Computed values

- Ba4SiAs4 (P-43n, no. 218): r2SCAN+rVV10 average Bader volume per Ba atom 29.7 Å3, average Bader volume per Si atom 13.8 Å3, average Bader volume per As atom 40.8 Å3
- Ir(111) on IrO2(100) (rutile structure): r2SCAN+rVV10 work of interfacial separation per unit area 2.83 J m-2, work of adhesion (capped at twice the metal surface energy) 2.83 J m-2, angle of contact 91 degrees, interfacial distance 1.89 Å
- Y4InN5 (I4/m): r2SCAN meta-GGA crystal density 6.27 g/cm^3, energy relative to the most stable decomposition products 48 meV per atom, atomization energy per atom 5.82 eV per atom
- Y2ZrGeTe6 (C2/m, no. 12): r2SCAN+rVV10 crystal density 5.73 g/cm^3, energy relative to the most stable decomposition products 88 meV per atom, atomization energy per atom 4.47 eV per atom
- Li3Sc3TiSe8 (R-3m, no. 166): HSE06 hybrid DFT calculated smallest direct band-gap energy Eg,dir 1.37 eV, calculated band gap including spin-orbit coupling 1.21 eV, calculated direct band gap with SOC 1.21 eV
- YAg2GaSi (Cmcm, no. 63): MACE-MPA-0 (machine-learned potential) transverse elastic wave velocity in the polycrystal 2.328 km s⁻¹, Debye characteristic temperature from elastic data 288.2 K
- BaPr2NiO5 (Immm): r2SCAN+U shifted to the HSE06 gap na(589 nm) 2.10, RI at 589 nm (along b) 2.08, index of refraction for c-polarized light (589 nm) 2.13
- LaNi2Zn3 (P6/mmm, no. 191): r2SCAN meta-GGA ρλ along the worst axis 15.9 ×10⁻¹⁶ Ω m²
- Ca4As2S (I-42d, no. 122): r2SCAN meta-GGA C11 105 GPa, C12 22.4 GPa, C13 19.9 GPa, C33 91.8 GPa, C44 23.3 GPa, C66 24.8 GPa
- Rb2Np3ZrO12 (R-3m, no. 166): r2SCAN shifted to the HSE06 gap direct absorption onset at α = 1 μm⁻¹ 4.21 eV, calculated absorption threshold measured from the band-gap energy 0.73 eV, direct absorption onset at α = 10 μm⁻¹ 4.48 eV, α at 589 nm (direct transitions only) 0.00 per μm, ideal solar cell efficiency η (thickness L = 0.5 μm, direct absorption) 0.1 %
- Pb2(BO3)F (P6_3/m, no. 176): HSE06 hybrid DFT calculated electronic band gap 4.43 eV
- La2Zn2In (Cmmm): r2SCAN meta-GGA average Bader charge of La 1.25 e, average Bader charge of Zn -0.73 e, average Bader charge of In -1.05 e
- BiPdO3 (P21/m): r2SCAN meta-GGA Pugh's ratio B/G 2.50, speed of longitudinal sound waves 4.75 km s⁻¹, shear wave velocity 2.43 km s⁻¹, mean sound speed 2.72 km s⁻¹, Debye temperature 345 K, minimal lattice thermal conductivity (k_min) 0.97 W/m·K
- GdRh4B4 (P4_2/nmc, no. 137), (211)-oriented surface: r2SCAN meta-GGA WF 4.35 eV
- orthorhombic GeS (Pnma, no. 62): HSE06 hybrid DFT calculated electronic band gap 1.44 eV; vs experiment: band gap 1.65 eV
- BaCa(CO3)2 (P21/m): r2SCAN meta-GGA C46 -13.5 GPa
- K3YBi2Se6 (C2/m, no. 12): r2SCAN+rVV10 mh* (∥ b) 0.58 m_e, a-axis hole effective mass 0.62 m_e
- NiAs-type NiBi (P6_3/mmc, no. 194), (21-30)-oriented surface, spin polarization neglected: r2SCAN meta-GGA WF 4.17 eV
- ZrPt4In (Cmcm, no. 63): r2SCAN meta-GGA unscreened plasma energy of the conduction electrons 3.46 eV, lowest principal unscreened plasma frequency 2.65 eV, lowest plasmon energy ħω_pl 12.50 eV, fraction of incident sunlight absorbed by an opaque specimen 45 %, fraction of daylight transmitted by a 10-nm-thick film 18 %, width of the photon-energy range with hyperbolic dispersion 0.00 eV
- Co3Au2Al4 (I4/mmm, no. 139): r2SCAN meta-GGA crystal density 9.55 g/cm^3, energy relative to the most stable decomposition products 26 meV per atom, atomization energy per atom 4.37 eV per atom, electronic DOS g(EF) 0.26 per eV per atom
- TaNb2Mo5 (I4/mmm, no. 139): r2SCAN meta-GGA interband contribution to ε2 at 0.5 eV 29, interband contribution to ε2 at 0.75 eV 33, interband contribution to ε2 at 1 eV 32, interband contribution to ε2 at 1.25 eV 35, interband contribution to ε2 at 1.5 eV 34, interband contribution to ε2 at 2 eV 22
- Bi3Mg2Sb3O14 (R-3m, no. 166): r2SCAN meta-GGA electron effective mass m* 0.98 m_e
- ordered TaGa1.5Al1.5 (P-4m2, no. 115): r2SCAN meta-GGA average Bader charge of Ta -0.06 e, average Bader charge of Ga -0.64 e, average Bader charge of Al 0.69 e
- CaCrB3O7 (Cmme, no. 67): r2SCAN+U specific heat at constant volume at 298 K 0.708 kJ/(kg K)
- Nb4MoRh5 (Pmmm): r2SCAN meta-GGA Nb 4d PDOS per atom integrated over occupied states 4.1, occupied Nb 4d band centre relative to EF -2.51 eV, Mo 4d PDOS per atom integrated over occupied states 5.1, occupied Mo 4d band centre relative to EF -2.60 eV, Rh 4d PDOS per atom integrated over occupied states 8.2, occupied Rh 4d band centre relative to EF -3.01 eV
- Ti2PdC (R3m): r2SCAN meta-GGA interband contribution to ε2 at 3 eV 15, interband contribution to ε2 at 5 eV 12
- TaPt2 (I4/mmm, no. 139): HSE06 hybrid DFT (remark: doubtful: it includes the strain energy of another functional's geometry) ΔHf -0.94 eV per atom
- B2 NiAl (Pm-3m), Co substituting for Al, 1 in 16: r2SCAN meta-GGA average DOS within approximately ±0.4 eV of the Fermi level 0.462 states/eV per atom, spin polarization near the Fermi level -7.33 %, net spin magnetization integrated over the cell 2.666 Bohr magnetons, largest local spin magnetic moment μ_spin 2.062 Bohr magnetons
- Sr2ZnAsN (P21/m), holes: HSE06 with spin–orbit coupling peak τ-scaled power factor σS²/τ at room temperature under the constraint abs(S) ≥ 100 μV K⁻¹ 8.1 ×10¹⁰ W/(m K² s)
- Rb2AgTaS4 (Fddd): r2SCAN+rVV10 phonon cutoff frequency 430 1/cm, mean phonon frequency 164 1/cm, equivalent Debye temperature for the first phonon frequency moment 314 K, max. phononic bandgap width 141 1/cm, zero-point vibrational energy 30.4 meV per atom, specific heat at constant volume at 298 K 0.314 kJ/(kg K)
- amorphous Hf0.6Ta0.4O2.2 on 4H-SiC: r2SCAN with hybrid band edges (remark: a learned potential made the glass) valence-edge offset (barrier for holes) 2.167 eV
- amorphous Nb-Ta-Ti-O (cation ratio Nb:Ta:Ti = 69:18:13): r2SCAN+rVV10 (remark: a learned potential made the glass; the cells have voids; this method failed its lab check; its conductivities tend to be low) Allen-Feldman thermal conductivity at 600 K 0.883 W/m·K